Simulation summary

Within Boltzmann equation in the hybrid HSE06, with Os's mass set to 21.6, OsAl3 in P4_2/mnm, No. 136 (temperature: 300, mass of: Os, mass: 21.6) is found to have a coherence fraction κC/κL at room temperature (HSE06 phonon BTE, one element's mass changed) of 2.45 %, a 4ph share of the total scattering rate of heat-carrying phonons at room temperature (HSE06 phonon BTE, mass substitution on one element) of 4.2 %, a MFP above which phonons carry half of the heat at room temperature (HSE06 Boltzmann transport, mass of one element altered) of 123.7 nm, an a-axis phonon thermal conductivity κph at room temperature from HSE06 Boltzmann transport with one element's mass artificially changed of 13.67 W m⁻¹ K⁻¹, a κL along b at room temperature (BTE, HSE06, one element's mass modified) of 13.67 W m⁻¹ K⁻¹ and a c-axis lattice thermal conductivity κl at room temperature from Boltzmann transport with the HSE06 hybrid functional and a modified mass for one element of 13.16 W m⁻¹ K⁻¹.